crystal, space group, system, functional, remark, result, measured
BaSrMgGa2Bi4, Cm, -, DFT-r2SCAN, -, density 7.251 g/cm³; mean distance to the nearest neighbour 3.013 Å; lattice constant a 17.04 Å; lattice constant b 4.944 Å; lattice constant c 7.162 Å; β of the conventional cell 111.6 °, -
barium strontium germanide Ba3Sr3Ge4, "Amm2, orthorhombic", -, DFT-r2SCAN, -, density 4.61 g/cm³, -
amorphous 57.1PbO-24.2Bi2O3-18.6WO3 (mol%), -, -, r²SCAN+rVV10, a learned potential made the glass, density 8.237 g/cm³; Young's modulus 33.635 GPa; mean coordination of the cations 4.861; mean bond length 2.258 Å; formation energy -1.526 eV/atom, -
ScCo2AlGa intermetallic, "Cmme, orthorhombic", "(2,2) superlattice", DFT-r2SCAN, -, density 5.768 g/cm³; mean distance to the nearest neighbour 2.433 Å; lattice constant a 5.619 Å; lattice constant b 9.469 Å; lattice constant c 11.23 Å; mean distance from Ga to its 5 nearest neighbours 2.316 Å, -
titanium niobium vanadium oxide TiNb6V4O14, "C2/c, monoclinic", -, r²SCAN+U, -, density 6.14 g/cm³; energy above competing phases 33 meV/atom, -
copper gallium sulfide CuGa5S8, "P-42m, tetragonal", -, DFT-r2SCAN, -, density 3.85 g/cm³; energy above competing phases 6 meV/atom; cohesive energy 3.76 eV/atom, -
La4Ru intermetallic, "I41/amd, tetragonal", -, DFT-r2SCAN, -, density 6.30 g/cm³; energy above competing phases -44 meV/atom; cohesive energy 4.65 eV/atom; states at Fermi level 1.03 per eV per atom, -
a-La0.58Hf0.42O1.041N0.446, -, -, r²SCAN+rVV10, a learned potential made the glass, density 7.44 g/cm³, -
Ni4Si3, I4/mmm, -, DFT-r2SCAN, -, density 7.02 g/cm³; energy above competing phases 146 meV/atom; cohesive energy 5.01 eV/atom; states at Fermi level 0.35 per eV per atom, -
PmMgIn2 intermetallic, "P4/mmm, tetragonal", -, r²SCAN+rVV10, -, density 6.72 g/cm³; energy above competing phases -44 meV/atom; states at Fermi level 0.29 per eV per atom, -
Bi12O16(AsO4), "I23, cubic", -, DFT-r2SCAN, -, density 8.90 g/cm³; energy above competing phases 20 meV/atom; cohesive energy 3.94 eV/atom; states at Fermi level 0.17 per eV per atom, -
barium manganese ruthenium oxide BaMn2Ru4O11, "P63mc, hexagonal", -, DFT-r2SCAN, -, density 6.74 g/cm³; energy above competing phases 27 meV/atom; cohesive energy 5.25 eV/atom, -
Ca3SbO, "Pm-3m, cubic", -, r²SCAN+rVV10, -, density 3.96 g/cm³; energy above competing phases 135 meV/atom; cohesive energy 4.29 eV/atom; states at Fermi level 0.50 per eV per atom, -
erbium gallium selenide Er2GaSe, "Cmcm, orthorhombic", -, r²SCAN+rVV10, -, density 8.89 g/cm³; energy above competing phases -16 meV/atom; states at Fermi level 0.36 per eV per atom, -
cerium cobalt silicide CeCoSi3, "I4mm, tetragonal", -, DFT-PBEsol, -, density 6.03 g/cm³; states at Fermi level 0.69 per eV per atom, -
hafnium tantalum aluminum germanide HfTa4AlGe2, "I4/mcm, tetragonal", -, DFT-r2SCAN, -, density 13.02 g/cm³; energy above competing phases 83 meV/atom; cohesive energy 6.60 eV/atom; states at Fermi level 0.43 per eV per atom, -
α-tantalum hemicarbide, "P-3m1, trigonal", -, rev-vdW-DF2, -, density 15.01 g/cm³; energy above competing phases -85 meV/atom; states at Fermi level 0.22 per eV per atom, density 15.2 g/cm³
calcium cobalt arsenide CaCo5As3, "Cmcm, orthorhombic", -, DFT-r2SCAN, -, density 7.21 g/cm³; energy above competing phases 69 meV/atom; cohesive energy 4.12 eV/atom; states at Fermi level 0.36 per eV per atom, -
spinel cadmium indate, -, -, r²SCAN+rVV10, -, density 6.99 g/cm³; energy above competing phases -7 meV/atom; cohesive energy 4.32 eV/atom, "density 6.92 g/cm³ (spinel, powder)"
a-Ge37Sn13Te29Se21, -, -, r²SCAN+rVV10, a learned potential made the glass, density 5.42 g/cm³, -
Ti5CN4, "I4/m, tetragonal", -, DFT-r2SCAN, -, density 5.32 g/cm³; energy above competing phases 1 meV/atom; cohesive energy 6.79 eV/atom; states at Fermi level 0.38 per eV per atom, -
amorphous 38.9Ta2O5-40.3PbO-11.1TiO2-9.7GeO2 (mol%), -, -, r²SCAN+rVV10, a learned potential made the glass, density 7.405 g/cm³; Young's modulus 68.676 GPa; mean coordination of the cations 5.660; mean bond length 2.139 Å; formation energy -2.645 eV/atom, -
MgZn3S2Te2, "R3m, rhombohedral", -, DFT-r2SCAN, -, density 4.491 g/cm³; mean distance to the nearest neighbour 2.458 Å; lattice constant a 4.109 Å; lattice constant c 40.94 Å; mean distance from the Mg site to its 4 nearest neighbours 2.706 Å, -
Y3Ni2IrAl3, P-62m, -, DFT-r2SCAN, -, density 6.52 g/cm³; energy above competing phases 45 meV/atom; cohesive energy 5.09 eV/atom; states at Fermi level 0.72 per eV per atom, -